First-principles data

With r2SCAN+rVV10, we obtain for orthorhombic KHg(CN)2Cl·H2O [Pnma] a highest lattice vibrational frequency of 3798 cm⁻¹, a maximum ωLO(Γ) of 3798 cm⁻¹, a centroid of the phonon DOS of 625 cm⁻¹, a TD derived from the average phonon frequency of 1199 K, a maximum phonon gap of 1277 cm⁻¹ and a zero-point energy (ZPE) of 116.3 meV/atom.